First-principles data

With hybrid DFT (HSE06), we obtain for a titanium dopant on an aluminum site next to an yttrium dopant on an aluminum site (Ti_{Al}–Y_{Al}) in w-AlN an E_bind (Ti_{Al}^1+ + Y_{Al}^0 → (Ti_{Al}-Y_{Al})^1+, positive = bound) of 0.12 eV, an E_bind (Ti_{Al}^0 + Y_{Al}^0 → (Ti_{Al}-Y_{Al})^0, positive = bound) of 0.14 eV and an E_bind (Ti_{Al}^1- + Y_{Al}^0 → (Ti_{Al}-Y_{Al})^1-, positive = bound) of 0.22 eV.
With r2SCAN + SOC, we obtain for CB electrons in Li3TaO4 (P2/c, no. 13) a Seebeck coefficient at 600 K and a carrier concentration of 1e+18 cm⁻³ of -782 μV/K, a Seebeck coefficient at 600 K and a carrier concentration of 1e+19 cm⁻³ of -584 μV/K, a Seebeck coefficient at 600 K and a carrier concentration of 1e+20 cm⁻³ of -385 μV/K and a Seebeck coefficient at 600 K and a carrier concentration of 1e+21 cm⁻³ of -188 μV/K.
With hybrid DFT (HSE06), we obtain for Rb3PS4 (Pnma) a calculated band-gap energy of 4.1 eV.
With hybrid DFT (HSE06), we obtain for K2CaNpSe4 (P2/m, no. 10) a calculated band-gap energy of 1.9 eV.
With DFT (r2SCAN), we obtain for a dilute Cu solute in Mg2NiRh5B2 (P4/mbm) (remark: it replaces Ni) a ΔH_soln (at solute saturation) of 0.05 eV and a volume change of the host lattice of 1.3 Å³ per solute atom.
Calculations on ScSbSe3 (P21/m) with r2SCAN + SOC (remark: The undoped crystal's own electrons and holes change the coefficient by 10 μV/K or more up to 10¹⁸ per cm³ at 900 K, and the second set's often at heavier doping and lower temperature too. Those values hang on the gap, and on giving electrons and holes the same relaxation time. r2SCAN usually makes a gap too narrow. HSE06 gives these bands a gap of 1.08 eV) yield a largest principal value of the undoped σ/τ tensor at 600 K of 0.0042 ×10¹⁸ per Ω m s, a largest principal value of the undoped σ/τ tensor at 900 K of 0.086 ×10¹⁸ per Ω m s, a second-highest principal conductivity over scattering time at 600 K without doping of 0.0039 ×10¹⁸ per Ω m s, a second-highest principal conductivity over scattering time at 900 K without doping of 0.073 ×10¹⁸ per Ω m s, an undoped electrical conductivity normalised by relaxation time τ (third principal axis, 600 K) of 0.0018 ×10¹⁸ per Ω m s and an undoped electrical conductivity normalised by relaxation time τ (third principal axis, 900 K) of 0.032 ×10¹⁸ per Ω m s.
With r2SCAN with HSE06 band edges, we obtain for a zirconium antisite on the calcium site (Zr_{Ca}) in CaZr2TeO8 (Cmmm, no. 65) (remark: further charges may be stable) a no-phonon line energy for hole trapping by the defect in charge state 0 of 2.11 eV, a reorganization energy for hole capture by the q = 0 defect of 1.00 eV, an avg. phonon energy (h⁺ capture at q = 0) of 68 meV, a S (Huang–Rhys, lower bound) for h⁺ capture at q = 0 of 14.6, a classical hole capture barrier from the configuration coordinate diagram (initial charge 0) of 0.31 eV and a peak emission energy E_em for hole capture at charge 0 (if radiative) of 1.11 eV.
With DFT (r2SCAN), we obtain for Nb3Te (Pm-3n) an adhesion energy per unit area on MgO(001) from r2SCAN DFT of 1.22 J/m^2 and a W_ad/W_coh on MgO(001) (r2SCAN) of 0.37.
With DFT (r2SCAN), we obtain for ZnTi(SO4)3 (R3c) (remark: signs depend on the cell's orientation) a 13 component of the linear electro-optic tensor r of -5.39 pm/V, a 33 component of the linear electro-optic tensor r of 4.10 pm/V, a 22 component of the linear electro-optic tensor r of -3.46 pm/V and a 51 component of the linear electro-optic tensor r of -2.18 pm/V.
Calculations on Mg2Ag5Zn (Pbam, no. 55) with DFT (r2SCAN) yield a principal component of the electric field gradient at the magnesium site of -0.18 ×10²¹ V/m², an asymmetry parameter of the electric field gradient at Mg of 0.21, a magnitude of the Mg quadrupole coupling constant of 0.869 MHz, a highest NQR transition frequency for Mg of 0.258 MHz, a principal component of the electric field gradient at the zinc site of 0.52 ×10²¹ V/m² and an asymmetry parameter of the electric field gradient at Zn of 0.23.
With vdW-DF-cx, we obtain for a molybdenum dopant on a niobium site (Mo_{Nb}) (next to 4 Ge, 4 Nb, 4 Ni and 1 Si) in Nb2Ni2GeSi (P4mm, no. 99) (1 in every 8 substituted) a DOS within ~0.4 eV of E_F of 0.687 states/eV per atom.
Calculations on Sn5PbS2Se2Te2 (Amm2) with r2SCAN+SOC yield a ΔH_f of -0.3 eV atom⁻¹.
Calculations on CrAs (Pnma) with hybrid DFT (HSE06) yield a local spin moment on Cr of 3.09 μ_B and a local spin moment on As of 0.00 μ_B. Measurements on it find an ordered moment of 1.7 μB (MnP type, for Cr, double-helical magnetic order).
Calculations on NaLaZr2O6 (Pmn2_1, no. 31) with MACE-MPA-0 (machine-learned potential) yield a θ_D^el of 500.3 K.
Calculations on LiCo2Si (Fm-3m, no. 225) with MACE-MPA-0 (machine-learned potential) yield a lowest zone-center optical phonon frequency (negative if imaginary) of 213.3 cm^-1.
With r2SCAN + SOC, we obtain for free holes in mullite-type PbAlO(BO3) a Seebeck coefficient at 300 K and a carrier concentration of 1e+18 cm⁻³ of 534 μV/K, a Seebeck coefficient at 300 K and a carrier concentration of 1e+19 cm⁻³ of 338 μV/K, a Seebeck coefficient at 300 K and a carrier concentration of 1e+20 cm⁻³ of 155 μV/K and a Seebeck coefficient at 300 K and a carrier concentration of 1e+21 cm⁻³ of 40 μV/K.